Calculated properties

At the r²SCAN level, VAgTeO$_6$ [P-31c, No. 163] shows a hull distance of 36 meV/atom, a cohesive energy (E$_{coh}$) of 4.39 eV/atom, a ρ$_{calc}$ of 5.61 g/cm3 and an energy of formation including the spin-orbit interaction of -1.400 eV/atom.
At the r2SCAN+U level, MgCuAg$_2$F$_6$ [P2$_1$/c, No. 14] shows a hull distance of 12 meV/atom and a ρ$_{calc}$ of 5.73 g/cm3.
According to r2SCAN+rVV10, plutonium tribromide (PuBr$_3$) [C2/m, No. 12] has a hull distance of 0.0 meV/atom, a cohesive energy (E$_{coh}$) of 3.97 eV/atom, a ρ$_{calc}$ of 6.80 g/cm3 and an energy of formation including the spin-orbit interaction of -1.907 eV/atom. Experimentally, PuBr3 (PuBr3 type, Cmcm) has a formation enthalpy of -787 kJ/mol, or -2.04 eV/atom. Experimentally, PuBr3 (orthorhombic, Cmcm) has a density of 6.69 g/cm³ (293 K).
At the r2SCAN+rVV10 level, GeSbSe [C2/m, No. 12] shows a hull distance of 66 meV/atom, a cohesive energy (E$_{coh}$) of 3.28 eV/atom, a ρ$_{calc}$ of 5.34 g/cm3 and an energy of formation including the spin-orbit interaction of -0.094 eV/atom.
According to r2SCAN+rVV10, Y2S2BrCl [Pmm2] has a hull distance of 7 meV/atom, a cohesive energy (E$_{coh}$) of 5.36 eV/atom and a ρ$_{calc}$ of 3.57 g/cm3.
At the r²SCAN level, In$_6$PtGe$_2$O$_9$ [Fm-3m, No. 225] shows a hull distance of 0.0 meV/atom, a cohesive energy (E$_{coh}$) of 4.59 eV/atom, a ρ$_{calc}$ of 7.56 g/cm3 and an energy of formation including the spin-orbit interaction of -1.621 eV/atom.
At the r2SCAN+rVV10 level, CsAt$_2$ [I4/mmm, No. 139] shows a hull distance of 33 meV/atom, a ρ$_{calc}$ of 5.54 g/cm3 and an energy of formation including the spin-orbit interaction of -0.979 eV/atom.
At the r²SCAN level, NpMnLiS$_4$ [C2/c, No. 15] shows a hull distance of 34 meV/atom, a cohesive energy (E$_{coh}$) of 4.44 eV/atom, a ρ$_{calc}$ of 4.63 g/cm3 and an energy of formation including the spin-orbit interaction of -1.434 eV/atom.
At the r²SCAN level, YbNa$_4$Ge$_2$Se$_6$ [C2, No. 5] shows a hull distance of 13 meV/atom, a cohesive energy (E$_{coh}$) of 3.42 eV/atom, a ρ$_{calc}$ of 4.51 g/cm3 and an energy of formation including the spin-orbit interaction of -1.169 eV/atom.
According to r2SCAN+U, CoRbAsO$_4$ [R-3, No. 148] has a hull distance of 0.0 meV/atom and a ρ$_{calc}$ of 4.26 g/cm3.
According to r2SCAN+rVV10, SnTl$_2$CdPo$_4$ [I-42m, No. 121] has a hull distance of 0.0 meV/atom, a cohesive energy (E$_{coh}$) of 2.66 eV/atom, a ρ$_{calc}$ of 8.93 g/cm3 and an energy of formation including the spin-orbit interaction of -0.176 eV/atom.
At the r2SCAN+rVV10 level, C$_7$H$_7$BO$_3$ [Cc, No. 9] shows a hull distance of 208 meV/atom, a cohesive energy (E$_{coh}$) of 5.23 eV/atom and a ρ$_{calc}$ of 1.53 g/cm3.
According to r2SCAN+rVV10, RbNa2Bi [Pmmn] has a hull distance of 15 meV/atom, a cohesive energy (E$_{coh}$) of 1.90 eV/atom, a ρ$_{calc}$ of 3.80 g/cm3 and an energy of formation including the spin-orbit interaction of -0.482 eV/atom.
According to r²SCAN, Nb$_2$RbPS$_{10}$ [Pc, No. 7] has a hull distance of 0.0 meV/atom, a cohesive energy (E$_{coh}$) of 4.19 eV/atom and a ρ$_{calc}$ of 2.96 g/cm3.
According to r²SCAN, NaGe$_3$P$_3$ [Pmc2$_1$, No. 26] has a hull distance of 0.0 meV/atom, a cohesive energy (E$_{coh}$) of 3.49 eV/atom and a ρ$_{calc}$ of 3.48 g/cm3.
According to r2SCAN+rVV10, C16H20O [P21] has a hull distance of 156 meV/atom, a cohesive energy (E$_{coh}$) of 4.76 eV/atom and a ρ$_{calc}$ of 1.20 g/cm3.
At the r2SCAN+rVV10 level, BiNaFr$_2$ [P6$_3$/mmc, No. 194] shows a hull distance of 1 meV/atom, a ρ$_{calc}$ of 5.74 g/cm3 and an energy of formation including the spin-orbit interaction of -0.484 eV/atom.
According to r2SCAN+rVV10, ScY$_2$Rb$_3$S$_6$ [C2/m, No. 12] has a hull distance of 8 meV/atom, a cohesive energy (E$_{coh}$) of 4.94 eV/atom and a ρ$_{calc}$ of 3.58 g/cm3.
According to r2SCAN+rVV10, RbAs [P2$_1$2$_1$2$_1$, No. 19] has a hull distance of 0.0 meV/atom, a cohesive energy (E$_{coh}$) of 2.52 eV/atom and a ρ$_{calc}$ of 3.94 g/cm3.
At the r²SCAN level, scheelite-type lithium ytterbium fluoride shows a hull distance of 0.0 meV/atom, a cohesive energy (E$_{coh}$) of 5.02 eV/atom, a ρ$_{calc}$ of 6.15 g/cm3 and an energy of formation including the spin-orbit interaction of -3.856 eV/atom. When LiYbF4 (I41/a) is measured, the density is 6.09 g/cm³ (single crystal).
At the r²SCAN level, Ti$_2$SrBa$_2$O$_7$ [I4/mmm, No. 139] shows a hull distance of 10 meV/atom, a cohesive energy (E$_{coh}$) of 6.27 eV/atom and a ρ$_{calc}$ of 5.69 g/cm3.
According to r2SCAN+U, CrFe$_3$Li$_3$O$_8$ [C2/m, No. 12] has a hull distance of 83 meV/atom and a ρ$_{calc}$ of 4.23 g/cm3.
At the r2SCAN+U+rVV10 level, W$_2$Rb$_3$Cl$_9$ [P6$_3$/mmc, No. 194] shows a hull distance of 0.0 meV/atom and a ρ$_{calc}$ of 4.14 g/cm3.
At the r2SCAN+rVV10 level, LiNaTeCl$_6$ [P-31c, No. 163] shows a hull distance of 9 meV/atom, a cohesive energy (E$_{coh}$) of 2.85 eV/atom, a ρ$_{calc}$ of 2.79 g/cm3 and an energy of formation including the spin-orbit interaction of -1.380 eV/atom.